KLYF (space group #14), antisite Y on the Li sublattice (Y_Li)
functional: r2SCAN with HSE06 band edges
ZPL energy for hole capture by the +1 charge state: 7.22 eV
relaxation energy for hole capture in charge state +1: 1.80 eV
average phonon energy for hole capture in charge state +1: 45 meV
Huang–Rhys factor S (lower bound, hole capture, q = +1): 40.2
classical energy barrier for hole capture by multiphonon emission at charge +1: 4.09 eV
free-to-bound emission peak (radiative hole capture, initial q = +1): 5.42 eV

IrRhGe4 (space group #123)
functional: SCAN
volume: 16.7 A^3/atom